DFT results

DFT-PBE run on alpha-quartz silicon dioxide (P3221, no. 154) finished: volume of the conventional unit cell (9 atoms) = 120.6 Å³
DFT-r2SCAN run on hexagonal Zr3Nb2GaSi3 (P63/mcm, no. 193) finished: volume of the conventional unit cell = 311.9 Å³, number of formula units Z = 2, volume per atom = 17.33 Å³
DFT-PBEsol run on VSnGe (P3112) finished: volume of the conventional unit cell = 150.1 Å³, number of formula units Z = 3, volume per atom = 16.68 Å³
DFT (LDA) run on monoclinic GaAlSb2 (C2/m, no. 12) finished: volume of the conventional unit cell = 181.2 Å³, number of formula units Z = 2, volume per atom = 22.65 Å³
DFT-PBEsol run on Al3NPAs (Cm) (remark: doubtful: it relaxed to a cell whose proportions differ from the given one's by over 8%) finished: volume of the conventional unit cell (Z = 2) = 204.7 Å³
SevenNet-0 (machine-learned potential) run on Y4O4Br3Cl (I4mm) finished: volume of the conventional unit cell = 551.7 Å³, number of formula units Z = 2
DFT-PBEsol run on tetragonal TiPdNi2Ge2 (P4mm, no. 99) finished: volume of the conventional unit cell = 81.60 Å³, number of atoms in the cell = 6
SevenNet-l3i5 (machine-learned potential) run on monoclinic MgHgZn4O6 (Cm, no. 8) finished: volume of the conventional unit cell = 319.0 Å³, number of formula units Z = 2